crystal & symmetry & method & result \\
\hline
HoRhSi & Pnma & r²SCAN & energy above the convex hull 0.0 meV/atom; Fermi-level density of states 0.41 per eV per atom; bare electronic specific heat coefficient γ 2.91 mJ/(mol K²); crystal density 9.28 g/cc \\
orthorhombic CuZn$_{6}$Ga$_{2}$ & Immm, orthorhombic & r²SCAN & energy above the convex hull 92 meV/atom; crystal binding energy relative to isolated atoms 1.99 eV atom⁻¹; Fermi-level density of states 0.30 per eV per atom; bare electronic specific heat coefficient γ 6.30 mJ/(mol K²); crystal density 6.63 g/cc \\
tetragonal Sr$_{2}$ScPt$_{4}$Sn$_{3}$ & P$\bar{4}$m2, tetragonal & r²SCAN & energy above the convex hull 46 meV/atom; crystal binding energy relative to isolated atoms 4.95 eV atom⁻¹; Fermi-level density of states 0.50 per eV per atom; bare electronic specific heat coefficient γ 11.9 mJ/(mol K²); crystal density 9.76 g/cc; SOC-corrected formation energy -0.911 eV atom⁻¹ \\
gamma-Au5Zn8 & I-43m & r²SCAN & energy above the convex hull 26 meV/atom; crystal binding energy relative to isolated atoms 2.40 eV atom⁻¹; Fermi-level density of states 0.12 per eV per atom; bare electronic specific heat coefficient γ 3.8 mJ/(mol K²); crystal density 12.44 g/cc; SOC-corrected formation energy -0.195 eV atom⁻¹ \\
tetragonal MnNiPd$_{2}$ & P4/mmm, tetragonal & r²SCAN & energy above the convex hull 65 meV/atom; crystal binding energy relative to isolated atoms 4.30 eV atom⁻¹; Fermi-level density of states 0.62 per eV per atom; bare electronic specific heat coefficient γ 5.84 mJ/(mol K²); crystal density 9.88 g/cc \\
tetragonal CaLa$_{2}$Ir$_{2}$ & P4/mbm, tetragonal & r²SCAN & energy above the convex hull 55 meV/atom; crystal binding energy relative to isolated atoms 5.44 eV atom⁻¹; Fermi-level density of states 0.36 per eV per atom; bare electronic specific heat coefficient γ 4.20 mJ/(mol K²); crystal density 9.26 g/cc; SOC-corrected formation energy -0.564 eV atom⁻¹ \\
orthorhombic LaNiRu & Imma, orthorhombic & r²SCAN & energy above the convex hull 0.0 meV/atom; crystal binding energy relative to isolated atoms 5.20 eV atom⁻¹; Fermi-level density of states 0.69 per eV per atom; bare electronic specific heat coefficient γ 4.92 mJ/(mol K²); crystal density 9.42 g/cc \\
orthorhombic YNi$_{2}$Tl & Pmma, orthorhombic & r²SCAN & energy above the convex hull 10 meV/atom; crystal binding energy relative to isolated atoms 4.21 eV atom⁻¹; Fermi-level density of states 0.70 per eV per atom; bare electronic specific heat coefficient γ 6.56 mJ/(mol K²); crystal density 9.50 g/cc; SOC-corrected formation energy -0.356 eV atom⁻¹ \\
HfTi3Mn2 & P4/mmm & r²SCAN & energy above the convex hull 71 meV/atom; crystal binding energy relative to isolated atoms 4.50 eV atom⁻¹; Fermi-level density of states 1.25 per eV per atom; bare electronic specific heat coefficient γ 17.70 mJ/(mol K²); crystal density 7.31 g/cc; SOC-corrected formation energy -0.027 eV atom⁻¹ \\
monoclinic La$_{2}$Cu$_{7}$Zn$_{3}$ & P2/m, monoclinic & r²SCAN & energy above the convex hull 2 meV/atom; crystal binding energy relative to isolated atoms 3.52 eV atom⁻¹; Fermi-level density of states 0.55 per eV per atom; bare electronic specific heat coefficient γ 15.6 mJ/(mol K²); crystal density 7.82 g/cc \\
hexagonal Mg$_{4}$Pt$_{2}$AlGe & P$\bar{6}$m2, hexagonal & r²SCAN & energy above the convex hull 14 meV/atom; crystal binding energy relative to isolated atoms 3.91 eV atom⁻¹; Fermi-level density of states 0.15 per eV per atom; bare electronic specific heat coefficient γ 2.80 mJ/(mol K²); crystal density 6.91 g/cc; SOC-corrected formation energy -0.692 eV atom⁻¹ \\
orthorhombic Rb$_{2}$TlS$_{2}$ & Cmc2$_{1}$, orthorhombic & r2SCAN+rVV10 & energy above the convex hull 74 meV/atom; crystal binding energy relative to isolated atoms 2.97 eV atom⁻¹; Fermi-level density of states 0.15 per eV per atom; bare electronic specific heat coefficient γ 1.75 mJ/(mol K²); crystal density 4.45 g/cc; SOC-corrected formation energy -0.925 eV atom⁻¹ \\
monoclinic Zr$_{2}$Te$_{3}$ & C2/c, monoclinic & r2SCAN+rVV10 & energy above the convex hull 91 meV/atom; crystal binding energy relative to isolated atoms 4.88 eV atom⁻¹; Fermi-level density of states 0.55 per eV per atom; bare electronic specific heat coefficient γ 6.50 mJ/(mol K²); crystal density 6.68 g/cc; SOC-corrected formation energy -0.980 eV atom⁻¹ \\
monoclinic Ca$_{2}$MgAu$_{2}$ & C2/m, monoclinic & r²SCAN & energy above the convex hull 42 meV/atom; crystal binding energy relative to isolated atoms 3.25 eV atom⁻¹; Fermi-level density of states 0.50 per eV per atom; bare electronic specific heat coefficient γ 5.85 mJ/(mol K²); crystal density 6.69 g/cc; SOC-corrected formation energy -0.725 eV atom⁻¹ \\
monoclinic TlReCl$_{6}$ & C2/c, monoclinic & r2SCAN+rVV10 & energy above the convex hull 8 meV/atom; crystal binding energy relative to isolated atoms 3.28 eV atom⁻¹; Fermi-level density of states 0.46 per eV per atom; bare electronic specific heat coefficient γ 8.64 mJ/(mol K²); crystal density 4.76 g/cc; SOC-corrected formation energy -0.970 eV atom⁻¹ \\
Zr3Pd2Si4 & C2/m & r²SCAN & energy above the convex hull 45 meV/atom; crystal binding energy relative to isolated atoms 5.75 eV atom⁻¹; Fermi-level density of states 0.38 per eV per atom; bare electronic specific heat coefficient γ 7.92 mJ/(mol K²); crystal density 6.64 g/cc \\
hexagonal BaPt$_{3}$Al$_{2}$ & P6/mmm, hexagonal & r²SCAN & energy above the convex hull 5 meV/atom; crystal binding energy relative to isolated atoms 5.41 eV atom⁻¹; Fermi-level density of states 0.36 per eV per atom; bare electronic specific heat coefficient γ 5.10 mJ/(mol K²); crystal density 11.3 g/cc; SOC-corrected formation energy -1.003 eV atom⁻¹ \\
rhombohedral Sc$_{4}$CoNi$_{2}$Cu & R$\bar{3}$m, rhombohedral & r²SCAN & energy above the convex hull 12 meV/atom; crystal binding energy relative to isolated atoms 4.63 eV atom⁻¹; Fermi-level density of states 0.51 per eV per atom; bare electronic specific heat coefficient γ 9.52 mJ/(mol K²); crystal density 5.47 g/cc \\
MnFe3Al & P21/c & r²SCAN & energy above the convex hull 66 meV/atom; crystal binding energy relative to isolated atoms 4.25 eV atom⁻¹; Fermi-level density of states 0.56 per eV per atom; bare electronic specific heat coefficient γ 6.60 mJ/(mol K²); crystal density 6.58 g/cc \\
La4RuSn2 & C2/m & r²SCAN & energy above the convex hull 51 meV/atom; crystal binding energy relative to isolated atoms 4.76 eV atom⁻¹; Fermi-level density of states 0.66 per eV per atom; bare electronic specific heat coefficient γ 10.78 mJ/(mol K²); crystal density 6.86 g/cc; SOC-corrected formation energy -0.684 eV atom⁻¹ \\
Ca2Au4Zn3In & P-4m2 & r²SCAN & energy above the convex hull 34 meV/atom; crystal binding energy relative to isolated atoms 3.00 eV atom⁻¹; Fermi-level density of states 0.41 per eV per atom; bare electronic specific heat coefficient γ 9.6 mJ/(mol K²); crystal density 9.42 g/cc; SOC-corrected formation energy -0.542 eV atom⁻¹ \\
Ba3SrAu4 & Im-3m & r²SCAN & energy above the convex hull 39 meV/atom; crystal binding energy relative to isolated atoms 3.46 eV atom⁻¹; Fermi-level density of states 0.76 per eV per atom; bare electronic specific heat coefficient γ 14.24 mJ/(mol K²); crystal density 8.69 g/cc; SOC-corrected formation energy -0.742 eV atom⁻¹ \\
rhombohedral YZr$_{2}$Co$_{9}$ & R3m, rhombohedral & r²SCAN & energy above the convex hull 79 meV/atom; crystal binding energy relative to isolated atoms 4.95 eV atom⁻¹; Fermi-level density of states 1.08 per eV per atom; bare electronic specific heat coefficient γ 30.6 mJ/(mol K²); crystal density 8.08 g/cc \\
ScHfSnC & P-3m1 & r²SCAN & energy above the convex hull 75 meV/atom; crystal binding energy relative to isolated atoms 6.13 eV atom⁻¹; Fermi-level density of states 0.42 per eV per atom; bare electronic specific heat coefficient γ 3.92 mJ/(mol K²); crystal density 8.28 g/cc; SOC-corrected formation energy -0.817 eV atom⁻¹ \\